First-principles data

cubic Cr2GaSe4 (Fd-3m) was studied in PBE, where its cell volume (56 atoms) equals 1235 Å³.
rhombohedral Sn2NiCu2Ag3 (R3m) was studied in LDA, where its cell volume (hexagonal axes) equals 371.6 Å³ and its number of formula units Z equals 3.
Within SevenNet-l3i5 (machine-learned potential), monoclinic RuMgO4F (C2/m) is found to have a cell volume (Z = 4) of 463.1 Å³.
monoclinic ordered SrIn0.5Al1.5 (Cm) was studied in r2SCAN, where its cell volume equals 314.8 Å³ and its number of atoms in the cell equals 12.
Within MACE-MPA-0 (machine-learned potential), rhombohedral Hg3KRb2Sb2 (R-3m) (remark: doubtful: it relaxed to a cell whose proportions differ from the given one's by over 8%) is found to have a cell volume (hexagonal axes) of 1001 Å³, a number of formula units Z of 3 and a volume per atom of 41.69 Å³.
Within HSE06, orthorhombic Sc4As3S (Cmmm) is found to have a cell volume (16 atoms) of 315.2 Å³.
tetragonal Au4La (I4/mmm) was studied in vdW-DF, where its cell volume equals 233.0 Å³ and its number of atoms in the cell equals 10.
trigonal ordered In0.5Ga0.5P (P3m1) was studied in PET-OMat-S+D3(BJ) (machine-learned potential), where its cell volume (4 atoms) equals 91.41 Å³.
Within RPBE, Fe2PtNi9 (P4/mmm) is found to have a cell volume (Z = 1) of 141.6 Å³.
Within PET-MAD-S 1.6+D3(BJ) (machine-learned potential), rhombohedral Li5HF4 (R-3m) is found to have a cell volume (hexagonal axes, Z = 3) of 233.3 Å³.
TlPbF3 (Pnma) was studied in HSE06, where its cell volume equals 423.0 Å³ and its number of formula units Z equals 4.
Within r2SCAN, Ge2C (I-4m2) is found to have a cell volume of 181.0 Å³, a number of formula units Z of 4 and a volume per atom of 15.09 Å³.
Within PBEsol, orthorhombic Ag8CuCo (Cmmm) (remark: not the ground state) is found to have a cell volume of 311.0 Å³ and a number of atoms in the cell of 20.
Within PBEsol, monoclinic La4Se3SCl4 (Pm) is found to have a cell volume of 287.2 Å³ and a number of atoms in the cell of 12.
Ti2MoPt (P4/mmm) was studied in MACE-MPA-0 (machine-learned potential), where its cell volume (Z = 1) equals 63.03 Å³.
monoclinic GaY4I5 (C2/m) was studied in r2SCAN+rVV10, where its cell volume equals 670.2 Å³, its number of atoms in the cell equals 20 and its volume per atom equals 33.51 Å³.
Within PBEsol, MgSnPBi (I212121) is found to have a cell volume of 478.8 Å³, a number of formula units Z of 4 and a volume per atom of 29.92 Å³.
Within MACE-MPA-0 (machine-learned potential), Nb4AlC3 (P63/mmc) is found to have a cell volume (16 atoms) of 209.4 Å³.
Within r2SCAN, orthorhombic CuCo5Pt2 (Cmmm) is found to have a cell volume (16 atoms) of 195.6 Å³.
Within TM, hexagonal AgSrSb (P-6m2) is found to have a cell volume (Z = 1) of 84.78 Å³.
rhombohedral AuBa2As (R-3m) was studied in r2SCAN, where its cell volume (hexagonal axes) equals 456.1 Å³ and its number of formula units Z equals 3.
Within r2SCAN, monoclinic InGeSi (P2/m) is found to have a cell volume (Z = 26) of 1819 Å³.
Within PBEsol, tetragonal Ga2SrS4 (I422) is found to have a cell volume of 320.2 Å³ and a number of formula units Z of 2.
Within r2SCAN, trigonal Cd2BaP2 (P-3m1) is found to have a cell volume of 128.9 Å³, a number of atoms in the cell of 5 and a volume per atom of 25.79 Å³.
Within rVV10, C14H16N2O6 (P-1) is found to have a cell volume of 324.5 Å³ and a number of formula units Z of 1.
Within PET-OMat-S (machine-learned potential), Ca2Zn7Cu5Ge4 (Fmm2) is found to have a cell volume (Z = 4) of 1182 Å³.
hexagonal Ag3Ca3Sb2P (P-62m) was studied in r2SCAN, where its cell volume (9 atoms) equals 210.2 Å³.
monoclinic Ni5V (C2/m) was studied in MEAM (force field), where its cell volume (12 atoms) equals 140.0 Å³.
orthorhombic ordered Cd0.5Mg0.5S0.75Se0.25 (Pmm2) was studied in PET-MAD-S 1.6 (machine-learned potential), where its cell volume (8 atoms) equals 198.3 Å³.
orthorhombic Co2TiHf2Si3 (Cmcm) was studied in r2SCAN, where its cell volume equals 466.2 Å³ and its number of formula units Z equals 4.
Within PBEsol, tetragonal CuO (I41/a) is found to have a cell volume (32 atoms) of 319.8 Å³.
Within WC, TiAl2 (I4/mmm) is found to have a cell volume of 95.53 Å³, a number of atoms in the cell of 6 and a volume per atom of 15.92 Å³.